Calculated properties

[optB86b-vdW] AlTe in P63/mmc: cell volume V (Z = 4) = 250.7 Å³
[r2SCAN meta-GGA] Au₃Ga in #71: cell volume V (8 atoms) = 138.4 Å³
[mBEEF] gamma-GeSi₂N₄: cell volume V = 485.5 Å³, number of formula units Z = 8, volume per atom = 8.670 Å³
[BLYP] C15 LuFe₂: cell volume V = 378.2 Å³, number of formula units Z = 8